r²SCAN gives Cs2SnP4O13 [P-1] an enthalpy of formation of -2.4 eV per atom. vdW-DF-cx predicts that InPd4Bi3 [Imm2] (remark: doubtful: it includes the strain energy of another functional's geometry) has an enthalpy of formation of -0.3 eV per atom. PBEsol gives rhombohedral Hf2Si5C7 [R3m] an enthalpy of formation of -0.1 eV per atom. r²SCAN predicts that triclinic Cu3Au7Al2 [P-1] has an enthalpy of formation of -0.1 eV per atom. r²SCAN gives monoclinic Cs2Mg3SnP4 [Cm] an enthalpy of formation of -0.7 eV per atom. r2SCAN+rVV10 gives rhombohedral indium(I) sulfide [R-3m] an enthalpy of formation of -0.4 eV per atom. r²SCAN gives orthorhombic Ba2Pd2Zn [Immm] an enthalpy of formation of -0.5 eV per atom. r2SCAN+U predicts that monoclinic Ba2UNbO6 [C2/m] has an enthalpy of formation of -3.3 eV per atom. HSE06 gives rhombohedral Hf2CTe [R-3m] (remark: doubtful: it includes the strain energy of another functional's geometry) an enthalpy of formation of -0.9 eV per atom. HSE06 predicts that alpha-dibismuth trimolybdenum dodecaoxide has an enthalpy of formation of -1.7 eV per atom. r²SCAN predicts that tetragonal Ru2TiSn [P4/mmm] has an enthalpy of formation of -0.6 eV per atom. r2SCAN+U gives orthorhombic SrCu2O3 [Cmmm] an enthalpy of formation of -1.6 eV per atom. MACE-MPA-0 (machine-learned potential) gives orthorhombic In4GaB2N7 [Imm2] an enthalpy of formation of 0.0 eV per atom. r2SCAN+rVV10 predicts that Rb2SeI2Br4 [I4/m] has an enthalpy of formation of -1.0 eV per atom. HSE06 gives monoclinic Nb3Hf2Ta3C8 [P2/m] (remark: doubtful: it includes the strain energy of another functional's geometry) an enthalpy of formation of -0.8 eV per atom. AM05 gives cubic V6RhGa [Pm-3] (remark: doubtful: it includes the strain energy of another functional's geometry) an enthalpy of formation of -0.3 eV per atom. r²SCAN predicts that orthorhombic RaSrPdF6 [Aea2] has an enthalpy of formation of -3.2 eV per atom. r²SCAN gives monoclinic FeGa2Sn [Pm] an enthalpy of formation of 0.0 eV per atom. HSE06 predicts that orthorhombic MnPtNi4 [Cmmm] has an enthalpy of formation of -0.3 eV per atom. OFR2 gives trigonal Zr7C3Te6 [P-31m] an enthalpy of formation of -0.9 eV per atom. r2SCAN+U gives quadruple perovskite SrCu3Fe4O12 [Im-3] an enthalpy of formation of -1.4 eV per atom. PET-MAD-S 1.6 (machine-learned potential) gives trigonal TaV3In2C2 [P3m1] an enthalpy of formation of -0.5 eV per atom. HSE06+D3 predicts that orthorhombic strontium hafnium sulfide [Pnma] has an enthalpy of formation of -2.1 eV per atom. PBEsol predicts that tetragonal Hf2Ge [I4/mcm] has an enthalpy of formation of -0.7 eV per atom. r2SCAN+SOC gives rhombohedral MoNbV2C3 [R3m] (remark: doubtful: it includes the strain energy of another functional's geometry) an enthalpy of formation of -0.5 eV per atom. PET-MAD-S 1.6 (machine-learned potential) predicts that CsRb3P2F10 [Pmm2] has an enthalpy of formation of -2.7 eV per atom. r²SCAN predicts that orthorhombic MnCuAu2 [Pmmn] has an enthalpy of formation of -0.2 eV per atom. r²SCAN predicts that TlFe2Te2 [Cmmm] has an enthalpy of formation of -0.1 eV per atom. LDA predicts that monoclinic HfZr3S8 [Pm] (remark: doubtful: it includes the strain energy of another functional's geometry) has an enthalpy of formation of -1.7 eV per atom. r²SCAN gives tetragonal SrNiCuGe2 [I-4m2] an enthalpy of formation of -0.4 eV per atom. r2SCAN+rVV10 gives tetragonal Bi3O2S3 [I4/mmm] an enthalpy of formation of -0.8 eV per atom. r2SCAN+rVV10 predicts that orthorhombic K3AlBi2 [Ibam] has an enthalpy of formation of -0.5 eV per atom.